Computed values

CsORb (space group P2$_{1}$/m) by r²SCAN+rVV10 → cell volume V 166.1 Å³, number of atoms in the cell 6
FeH$_{6}$MgMn (space group F$\bar{4}$3m) by r²SCANh → cell volume 254.5 Å³, number of formula units Z 4, volume per atom 7.070 Å³
Sc$_{3}$SiTe$_{2}$ (space group C2/m) by r²SCAN+rVV10 → volume of the conventional unit cell 567.6 Å³, number of atoms in the cell 24
AlNbTa (space group Imma) by GGA-PBEsol → cell volume V 207.2 Å³, number of formula units Z 4